With r²SCAN, we obtain for GaAcSr<sub>2</sub>O<sub>5</sub> (No. 140) an n-type DOS effective mass of 0.37 mₑ, an effective density of states in the conduction band at 300 K of 5.7e+18 cm^-3, an energy offset of the second conduction band from the first of 1.12 eV, an effective mass of holes of 2.3 mₑ, a hole DOS effective mass of 10 mₑ and a VB effective density of states at 300 K of 8.5e+20 cm^-3.
With r²SCAN, we obtain for TiRaTeO<sub>6</sub> (No. 163) an n-type DOS effective mass of 2.1 mₑ, an effective density of states in the conduction band at 300 K of 7.9e+19 cm^-3, an energy offset of the second conduction band from the first of 0.00 eV, an effective mass of holes of 1.8 mₑ, a hole DOS effective mass of 1.7 mₑ and a VB effective density of states at 300 K of 5.8e+19 cm^-3.